At the AM05 level, NaLi$_{2}$F$_{3}$ (space group Immm, orthorhombic) shows a conventional cell volume of 123.1 Å³ and a number of atoms in the cell of 12.

According to r2SCAN+rVV10, SrCaRhGa (space group R3m, rhombohedral) has a conventional cell volume (hexagonal axes, 12 atoms) of 361.6 Å³.

At the PET-MAD-S 1.6 (machine-learned potential) level, NbNF (space group Cmmm, orthorhombic) shows a conventional cell volume (Z = 4) of 151.3 Å³.

At the r²SCAN level, TaNi3 (space group I4/mmm) shows a conventional cell volume of 481.2 Å³, a number of atoms in the cell of 40 and a volume per atom of 12.03 Å³.